Calculated properties

Q: What does r2SCAN meta-GGA give for the crystalline TiN–HfSiO4 interface, with 7 interfacial O atoms per nm² (remark: a learned potential made the glass; this method failed its lab check)?
A: The effective work function is 5.818 eV.

Task: estimate the r2SCAN meta-GGA result for the crystalline PtV–HfO2 interface, with 7 interfacial O atoms per nm² (remark: a learned potential made the glass; this method failed its lab check).
Answer: effective work function 5.013 eV

Q: What does r2SCAN meta-GGA give for the WN–ZrO2 interface (remark: a learned potential made the glass; this method failed a lab check: effective work function on HfO₂)?
A: The effective work function is 4.10 eV.

Task: estimate the r2SCAN meta-GGA result for the crystalline HfVN2–Al2O3 interface (remark: a learned potential made the glass; this method failed its lab check).
Answer: effective work function 3.054 eV

Task: estimate the r2SCAN meta-GGA result for the largely disordered CdNi–Al2O3 interface, with 2 interfacial O atoms per nm² (remark: a learned potential made the glass; this method failed its lab check).
Answer: effective work function 4.509 eV

Task: estimate the r2SCAN meta-GGA result for the crystalline IrNi–HfSiO4 interface (remark: a learned potential made the glass; this method failed its lab check).
Answer: effective work function 4.962 eV

Task: estimate the r2SCAN meta-GGA result for the Al3W–ZrO2 interface (remark: a learned potential made the glass; this method failed a lab check: effective work function on HfO₂).
Answer: effective work function 3.67 eV

Task: estimate the r2SCAN meta-GGA result for the crystalline ScWN2–HfO2 interface (remark: a learned potential made the glass; this method failed its lab check).
Answer: effective work function 3.611 eV

Task: estimate the r2SCAN meta-GGA result for CdNi on amorphous HfSiO4 (remark: a learned potential made the glass; this method failed a lab check: effective work function on HfO₂).
Answer: effective work function 4.00 eV

Q: What does r2SCAN meta-GGA give for the W3Os–SiO2 interface (remark: a learned potential made the glass)?
A: The effective work function is 4.253 eV and the work function of the parted electrode is 4.359 eV.

Task: estimate the r2SCAN meta-GGA result for the largely disordered Ti3Pt–HfO2 interface, with 4.5 interfacial O atoms per nm² (remark: a learned potential made the glass; this method failed its lab check).
Answer: effective work function 3.555 eV

Q: What does r2SCAN meta-GGA give for the Pt3Mg–SiO2 interface (remark: a learned potential made the glass)?
A: The effective work function is 4.02 eV, the work function of the parted electrode is 3.98 eV and the unrelaxed work of separation is 0.837 J/m².